DFT results

crystal; space group; theory; result
Ba2MnTaO6; C2/c, #15; r2SCAN+U; "magnitude of the Mn quadrupole coupling constant 30.5 MHz; highest zero-field quadrupole resonance frequency of the Mn nuclei 8.91 MHz; Vzz(Ta) 6.24 ×10²¹ V/m²; Ta-site field-gradient asymmetry parameter 0.30; magnitude of the Ta quadrupole coupling constant 478 MHz; highest zero-field quadrupole resonance frequency of the Ta nuclei 101 MHz"
Sr2CuZnO2Se2; P3m1, #156; r²SCAN; "magnitude of the Zn quadrupole coupling constant 20.2 MHz; highest zero-field quadrupole resonance frequency of the Zn nuclei 6.06 MHz"
Zr4MnN2; Cmcm, #63; r²SCAN; "magnitude of the N quadrupole coupling constant 0.266 MHz; highest zero-field quadrupole resonance frequency of the N nuclei 0.251 MHz"
LaMgIr; Pnma, #62; r²SCAN; "magnitude of the Mg quadrupole coupling constant 2.28 MHz; highest zero-field quadrupole resonance frequency of the Mg nuclei 0.651 MHz"
HfCoRh2; P4/mmm; r²SCAN; "magnitude of the Co quadrupole coupling constant 65.6 MHz; highest zero-field quadrupole resonance frequency of the Co nuclei 14.0 MHz; Vzz(Rh) -7.59 ×10²¹ V/m²; Rh-site field-gradient asymmetry parameter 0.52"
SrCuAsSe3; P2_1/m, #11; r²SCAN; "magnitude of the Cu quadrupole coupling constant 11.3 MHz; highest zero-field quadrupole resonance frequency of the Cu nuclei 5.68 MHz; Vzz(As) -5.54 ×10²¹ V/m²; As-site field-gradient asymmetry parameter 0.18; magnitude of the As quadrupole coupling constant 41.7 MHz; highest zero-field quadrupole resonance frequency of the As nuclei 20.9 MHz"
CaLaPt4In2; P-6m2, #187; r²SCAN; "magnitude of the La quadrupole coupling constant 34.9 MHz; highest zero-field quadrupole resonance frequency of the La nuclei 7.49 MHz; Vzz(In) 17.0 ×10²¹ V/m²; In-site field-gradient asymmetry parameter 0.00; magnitude of the In quadrupole coupling constant 317 MHz; highest zero-field quadrupole resonance frequency of the In nuclei 52.8 MHz"
Ba4LaCrTi4O15; Cmmm, #65; r2SCAN+U; "magnitude of the Cr quadrupole coupling constant 5.18 MHz; highest zero-field quadrupole resonance frequency of the Cr nuclei 2.91 MHz"
Hg2Ge2AsP3; C2; r²SCAN; "magnitude of the As quadrupole coupling constant 111 MHz; highest zero-field quadrupole resonance frequency of the As nuclei 59.8 MHz"
SrCa2MgF8; P2/m, #10; r²SCAN; "magnitude of the Ca quadrupole coupling constant 1.34 MHz; highest zero-field quadrupole resonance frequency of the Ca nuclei 0.284 MHz; Vzz(Mg) 1.58 ×10²¹ V/m²; Mg-site field-gradient asymmetry parameter 0.63; magnitude of the Mg quadrupole coupling constant 7.62 MHz; highest zero-field quadrupole resonance frequency of the Mg nuclei 2.14 MHz"
ordered Cs0.5K0.5CuI2; I222, #23; r2SCAN+rVV10; "magnitude of the K quadrupole coupling constant 1.68 MHz; highest zero-field quadrupole resonance frequency of the K nuclei 0.870 MHz; Vzz(Cu) -6.60 ×10²¹ V/m²; Cu-site field-gradient asymmetry parameter 0.05; magnitude of the Cu quadrupole coupling constant 35.1 MHz; highest zero-field quadrupole resonance frequency of the Cu nuclei 17.6 MHz"
LaGaSnGe; Pmmm, #47; r²SCAN; "magnitude of the Ga quadrupole coupling constant 23.4 MHz; highest zero-field quadrupole resonance frequency of the Ga nuclei 12.1 MHz; Vzz(Sn) 16.0 ×10²¹ V/m²; Sn-site field-gradient asymmetry parameter 0.66; Vzz(Ge) 12.5 ×10²¹ V/m²; Ge-site field-gradient asymmetry parameter 0.48"
Co2AlSi2; P-3m1; r²SCAN; "magnitude of the Al quadrupole coupling constant 14.8 MHz; highest zero-field quadrupole resonance frequency of the Al nuclei 4.43 MHz; Vzz(Si) -4.29 ×10²¹ V/m²; Si-site field-gradient asymmetry parameter 0.00"
Ba6PtSb2N; P2_1/c, #14; r2SCAN+rVV10; "magnitude of the N quadrupole coupling constant 0.368 MHz; highest zero-field quadrupole resonance frequency of the N nuclei 0.327 MHz"
Mg8InBi6; R-3; r2SCAN+rVV10; "magnitude of the Bi quadrupole coupling constant 145 MHz; highest zero-field quadrupole resonance frequency of the Bi nuclei 22.9 MHz"
marcasite-type NaO2; -; r²SCAN; "magnitude of the O quadrupole coupling constant 16.0 MHz; highest zero-field quadrupole resonance frequency of the O nuclei 4.36 MHz"
CsNa2Bi; P-3m1, #164; r2SCAN+rVV10; "magnitude of the Bi quadrupole coupling constant 41.1 MHz; highest zero-field quadrupole resonance frequency of the Bi nuclei 6.85 MHz"
K2MgSiSe4; I-42m, #121; r2SCAN+rVV10; "magnitude of the Mg quadrupole coupling constant 5.43 MHz; highest zero-field quadrupole resonance frequency of the Mg nuclei 1.63 MHz; Vzz(Si) -0.41 ×10²¹ V/m²; Si-site field-gradient asymmetry parameter 0.00; Vzz(Se) 27.3 ×10²¹ V/m²; Se-site field-gradient asymmetry parameter 0.23"
Zr4AlSn; I422, #97; r²SCAN; "magnitude of the Al quadrupole coupling constant 9.42 MHz; highest zero-field quadrupole resonance frequency of the Al nuclei 2.83 MHz; Vzz(Sn) 10.3 ×10²¹ V/m²; Sn-site field-gradient asymmetry parameter 0.00"
RbPtO2; Cmcm, #63; r²SCAN; "magnitude of the O quadrupole coupling constant 2.83 MHz; highest zero-field quadrupole resonance frequency of the O nuclei 0.837 MHz"
La3Ni3Sb4; I-43d, #220; r²SCAN; "magnitude of the Ni quadrupole coupling constant 1.67 MHz; highest zero-field quadrupole resonance frequency of the Ni nuclei 0.837 MHz; Vzz(Sb) -6.45 ×10²¹ V/m²; Sb-site field-gradient asymmetry parameter 0.00; magnitude of the Sb quadrupole coupling constant 84.7 MHz; highest zero-field quadrupole resonance frequency of the Sb nuclei 25.4 MHz"
RbMnCl3·2H2O; P-1, #2; r2SCAN+U; "magnitude of the Mn quadrupole coupling constant 13.8 MHz; highest zero-field quadrupole resonance frequency of the Mn nuclei 4.04 MHz"
CsLiThS3; Cmcm, #63; r2SCAN+rVV10; "magnitude of the Li quadrupole coupling constant 0.059 MHz; highest zero-field quadrupole resonance frequency of the Li nuclei 0.033 MHz; Vzz(Th) 17.9 ×10²¹ V/m²; Th-site field-gradient asymmetry parameter 0.95; magnitude of the Th quadrupole coupling constant 1348 MHz; highest zero-field quadrupole resonance frequency of the Th nuclei 360 MHz"
Rh3CuGa4; I4/mmm, #139; r²SCAN; "magnitude of the Ga quadrupole coupling constant 24.2 MHz; highest zero-field quadrupole resonance frequency of the Ga nuclei 12.1 MHz"
MgCuIn; P-62m, #189; r²SCAN; "magnitude of the In quadrupole coupling constant 168 MHz; highest zero-field quadrupole resonance frequency of the In nuclei 27.9 MHz"
ScVNi2Sn2; Pmn2_1, #31; r²SCAN; "magnitude of the V quadrupole coupling constant 2.40 MHz; highest zero-field quadrupole resonance frequency of the V nuclei 0.509 MHz"
PrNdCu2O2S2; P4mm, #99; r²SCAN; "magnitude of the O quadrupole coupling constant 0.764 MHz; highest zero-field quadrupole resonance frequency of the O nuclei 0.228 MHz"
C14H13BrCl2N2O2PtS; P-1, #2; r2SCAN+rVV10; "magnitude of the Br quadrupole coupling constant 534 MHz; highest zero-field quadrupole resonance frequency of the Br nuclei 268 MHz"
Hg2CdSe2S; Cmc2_1, #36; r2SCAN+rVV10; "magnitude of the S quadrupole coupling constant 3.85 MHz; highest zero-field quadrupole resonance frequency of the S nuclei 2.19 MHz"
CaMgAuGa; Amm2, #38; r²SCAN; "magnitude of the Ga quadrupole coupling constant 12.0 MHz; highest zero-field quadrupole resonance frequency of the Ga nuclei 6.47 MHz"
Co2GeTa4Se12; C2/m, #12; r2SCAN+rVV10; "magnitude of the Ge quadrupole coupling constant 12.3 MHz; highest zero-field quadrupole resonance frequency of the Ge nuclei 1.98 MHz"
tetragonal BaNi2As2; I4/mmm; r²SCAN; "magnitude of the Ni quadrupole coupling constant 3.30 MHz; highest zero-field quadrupole resonance frequency of the Ni nuclei 1.65 MHz; Vzz(As) 3.81 ×10²¹ V/m²; As-site field-gradient asymmetry parameter 0.00; magnitude of the As quadrupole coupling constant 28.7 MHz; highest zero-field quadrupole resonance frequency of the As nuclei 14.3 MHz"